First-principles data

Crystal	Space group	Method	Remark	Lowest optical-branch frequency at the BZ center (negative for an imaginary mode) [cm⁻¹]
rhombohedral BaRuF₆	R3̄m	DFT (r2SCAN)	doubtful: the run may have ended in a false, metastable or unconverged electronic or spin state	-352.6
cubic Nb₆PtSn	Pm3̄	DFT-PBEsol	-	79.89
tetragonal TaVGe	I4/mmm	DFT-PBEsol	-	85.90
tetragonal MgNa₂SnS₄	I4̄	PET-OMat-S (machine-learned potential)	doubtful: it relaxed to a cell whose proportions differ from the given one's by over 8%	85.34